DFT results

Crystal, Theory, Remark, Static relative permittivity εr
amorphous Ge24P14Te33Se29, r2SCAN meta-GGA, a learned potential made the glass, 15.3